First-principles data

When electron transport in CaCd2Sb2 (P-3m1, trigonal) is calculated with r2SCAN + SOC (remark: The undoped crystal's own electrons and holes change the coefficient by 10 μV/K or more up to 10¹⁸ per cm³ at 600 K and up to 10¹⁹ at 900 K, and the second set's often at heavier doping and lower temperature too. Those values hang on the gap, and on giving electrons and holes the same relaxation time. r2SCAN usually makes a gap too narrow. HSE06 gives these bands a gap of 0.56 eV), the thermoelectric power at 900 K and a carrier density of 1e+18 cm⁻³ is -170 μV K⁻¹, the thermoelectric power at 900 K and a carrier density of 1e+19 cm⁻³ is -326 μV K⁻¹, the thermoelectric power at 900 K and a carrier density of 1e+20 cm⁻³ is -229 μV K⁻¹ and the thermoelectric power at 900 K and a carrier density of 1e+21 cm⁻³ is -85 μV K⁻¹.